Crystal, Space group, Functional, Result
hexagonal Nb2AuC, P6_3/mmc, r2SCAN+rVV10, total magnetic moment 0.00 μB/formula unit
cubic ThNiGe, F-43m, r2SCAN, total spin moment 0.00 μB/formula unit
wurtzite CdS, P63mc, r2SCAN+rVV10, magnetic moment 0.00 μB/formula unit
PdAu2, Immm, MS2, total magnetic moment 0.00 μB/formula unit